Formula	Space group	Method	Calculated band gap [eV]
As3 Cs6 In1	No. 11	HSE06	1.40